Simulation summary

Compound, Symmetry, Method, Result
cubic Mg₃Ru₂, P4₁32, r²SCAN, bare conduction-electron plasma energy Ep 2.11 eV; lowest plasmon energy ħω_pl 13.22 eV; total solar absorptance of an opaque surface 43 %; visible transmittance T_vis at a film thickness of 10 nm 15 %; interband ε2 averaged over 800–2500 nm 35
tetragonal CoCuTa₄, P4/mcc, r²SCAN, bare conduction-electron plasma energy Ep 3.29 eV; minimum unscreened plasma energy over polarizations 3.08 eV; lowest plasmon energy ħω_pl 8.84 eV; total solar absorptance of an opaque surface 40 %; visible transmittance T_vis at a film thickness of 10 nm 18 %; hyperbolic window width 0.00 eV
tetragonal AlAu₃Ca₂Zn₄, P-4m2, r²SCAN, bare conduction-electron plasma energy Ep 5.68 eV; minimum unscreened plasma energy over polarizations 3.98 eV; lowest plasmon energy ħω_pl 10.86 eV; quasi-static Q_LSPR (−ε1/ε2) at 633 nm 1.1; total solar absorptance of an opaque surface 25 %; visible transmittance T_vis at a film thickness of 10 nm 32 %
hexagonal LaPPt, P6₃/mmc, r²SCAN, bare conduction-electron plasma energy Ep 2.12 eV; minimum unscreened plasma energy over polarizations 1.45 eV; lowest plasmon energy ħω_pl 14.32 eV; total solar absorptance of an opaque surface 56 %; visible transmittance T_vis at a film thickness of 10 nm 37 %; hyperbolic window width 0.00 eV
rhombohedral CuGa₂MgSc₄, R-3m, r²SCAN, bare conduction-electron plasma energy Ep 2.69 eV; minimum unscreened plasma energy over polarizations 2.62 eV; lowest plasmon energy ħω_pl 13.53 eV; total solar absorptance of an opaque surface 47 %; visible transmittance T_vis at a film thickness of 10 nm 24 %; hyperbolic window width 0.00 eV
Ti5Zn2Sn, I4/mmm, r²SCAN, bare conduction-electron plasma energy Ep 3.16 eV; minimum unscreened plasma energy over polarizations 2.35 eV; lowest plasmon energy ħω_pl 15.58 eV; total solar absorptance of an opaque surface 43 %; visible transmittance T_vis at a film thickness of 10 nm 25 %; hyperbolic window width 0.00 eV
tetragonal BiInPt₅, P4/mmm, r²SCAN, bare conduction-electron plasma energy Ep 3.31 eV; minimum unscreened plasma energy over polarizations 3.17 eV; lowest plasmon energy ħω_pl 21.35 eV; quasi-static Q_LSPR (−ε1/ε2) at 633 nm 0.30; total solar absorptance of an opaque surface 34 %; visible transmittance T_vis at a film thickness of 10 nm 16 %
cubic strontium nickelate, Pm-3m, r²SCAN+U, bare conduction-electron plasma energy Ep 3.63 eV; lowest plasmon energy ħω_pl 3.99 eV; transparency window width above the plasmon energy 0.00 eV; quasi-static Q_LSPR (−ε1/ε2) at 633 nm 0.54; total solar absorptance of an opaque surface 48 %; visible transmittance T_vis at a film thickness of 10 nm 64 %
tetragonal BiIn₃Te₂, I4/mmm, r²SCAN+rVV10, bare conduction-electron plasma energy Ep 5.80 eV; minimum unscreened plasma energy over polarizations 4.49 eV; lowest plasmon energy ħω_pl 13.75 eV; quasi-static Q_LSPR (−ε1/ε2) at 633 nm 0.22; total solar absorptance of an opaque surface 38 %; visible transmittance T_vis at a film thickness of 10 nm 21 %
tetragonal GaNi₆Te₂, I4mm, r²SCAN, bare conduction-electron plasma energy Ep 2.78 eV; minimum unscreened plasma energy over polarizations 1.68 eV; lowest plasmon energy ħω_pl 17.89 eV; quasi-static Q_LSPR (−ε1/ε2) at 633 nm 0.52; total solar absorptance of an opaque surface 38 %; visible transmittance T_vis at a film thickness of 10 nm 30 %
hexagonal Fe₃Hf₂Si, P6₃/mmc, r²SCAN, bare conduction-electron plasma energy Ep 3.13 eV; minimum unscreened plasma energy over polarizations 2.42 eV; lowest plasmon energy ħω_pl 19.03 eV; total solar absorptance of an opaque surface 41 %; visible transmittance T_vis at a film thickness of 10 nm 19 %; hyperbolic window width 0.00 eV
tetragonal AuCu₉Pd₂, P4/mmm, r²SCAN, bare conduction-electron plasma energy Ep 6.68 eV; minimum unscreened plasma energy over polarizations 6.58 eV; quasi-static Q_LSPR (−ε1/ε2) at 633 nm 0.89; total solar absorptance of an opaque surface 28 %; visible transmittance T_vis at a film thickness of 10 nm 31 %; hyperbolic window width 0.00 eV